| Compound | Symmetry | System | Functional | Result |
|---|---|---|---|---|
| Mg1 O3 Zn2 | Imm2, orthorhombic | conduction electrons | HSE06 + spin-orbit coupling | maximum PF/τ at 300 K 2.3 ×10¹⁰ W/(m K² s); maximum PF/τ at 600 K 6.2 ×10¹⁰ W/(m K² s); maximum PF/τ at 900 K 11 ×10¹⁰ W/(m K² s) |
| Hf1 O6 Ti2(110) surface | Pbcn, orthorhombic | - | r2SCAN meta-GGA | E_surf 1.12 J/m^2 |